Crystal & Space group & Case & Functional & Remark & Result \\
\hline
triclinic Mn3(PO4)2 & P-1 & - & r²SCAN+U & - & electron mass (at 6° from b) 0.54 m_e; electron mass (at 14° from the normal to the bc plane) 0.57 m_e; electron mass (at 15° from the normal to the ab plane) 0.60 m_e \\
orthorhombic La2MgGaS5 & Cmc2_1 & - & r2SCAN & - & states at the Fermi level per eV per atom of its element (La 5d) 0.37; states at the Fermi level per eV per atom of its element (La 4f) 0.12; states at the Fermi level per eV per atom of its element (Ga 4s) 0.24; states at the Fermi level per eV per atom of its element (Ga 4p) 0.12; states at the Fermi level per eV per atom of its element (S 3p) 0.043 \\
tetragonal Ta2NiPd9 & P4/mmm & - & r2SCAN & - & electrons per atom (filled shells, Ta 5d) 3.6; band centre from the Fermi level (filled shells, Ta 5d) -3.81 eV; electrons per atom (filled shells, Ni 3d) 8.7; band centre from the Fermi level (filled shells, Ni 3d) -2.14 eV; electrons per atom (filled shells, Pd 4d) 9.2; band centre from the Fermi level (filled shells, Pd 4d) -3.61 eV \\
monoclinic BaPt2GeSb & P2_1/m & - & r2SCAN & - & shear modulus 23.1 GPa; Young's modulus 64.0 GPa; Poisson ratio 0.38; density 10.6 g/cm³; hydrostatic bulk modulus 90.3 GPa \\
half-Heusler YPdBi & - & n-type carriers & HSE06+SOC & - & Seebeck coefficient at 600 K (doping 1e+18 per cm³) -7 μV/K; Seebeck coefficient at 600 K (doping 1e+19 per cm³) -71 μV/K; Seebeck coefficient at 600 K (doping 1e+20 per cm³) -237 μV/K; Seebeck coefficient at 600 K (doping 1e+21 per cm³) -92 μV/K \\
hexagonal V4GaC3 & P6_3/mmc & - & r2SCAN & - & resistivity at 300 K 33.0 μΩ cm \\
tetragonal SrCa2Ga & P4/mmm & - & PET-OMat-S (machine-learned potential) & - & bulk modulus 22 GPa \\
Cu3Zn2Al2 & R-3m & - & r2SCAN & - & elastic constant (C11) 202 GPa; elastic constant (C12) 96.3 GPa; elastic constant (C13) 62.3 GPa; elastic constant (C33) 223 GPa; elastic constant (C44) 47.0 GPa; elastic constant (C14) -31.4 GPa \\
rhombohedral VSe2H & R3m & isolated sheet, 1L nanosheet & r²SCAN+D3(BJ) & - & cleavage energy 0.47 J/m² \\
monoclinic Ag3PdF7 & Cm & - & r2SCAN & - & spontaneous polarisation 8.9 μC/cm²; switching barrier upper bound 24.4 meV/atom; polar well depth upper bound 24.4 meV/atom; ideal switching field upper bound 75.4 MV/cm; non-polar reference's energy above the crystal 24.4 meV/atom \\
hexagonal Li2O2 & P63/mmc & - & r²SCAN, averaged at 300 K, over all directions & - & mean hole mass 3.79 mₑ \\
monoclinic Rb2Hg2PdCl8 & C2/m & - & r²SCAN+rVV10 & - & elastic constant (C11) 43.2 GPa; elastic constant (C12) 11.3 GPa; elastic constant (C13) 13.0 GPa; elastic constant (C22) 32.4 GPa; elastic constant (C23) 9.1 GPa; elastic constant (C33) 30.0 GPa \\
orthorhombic ordered Cs0.75K0.25H & Cmmm & - & PBEsol & doubtful & hole mass (harmonic mean over directions) 0.649 m_e \\
cubic Ba2PbZrO6 & Fm-3m & - & r2SCAN & - & distance to the next valence band 0.00 eV \\
monoclinic ordered YAuSi0.25Ge0.75 & Cm & (010) in-plane biaxial strain of -1.2% & MACE-MPA-0 (machine-learned potential) & - & volume 20.7 Å³ per atom \\
(010)-oriented orthorhombic BaMg2Cu surface & Cmcm & - & r2SCAN & - & work function 2.17 eV \\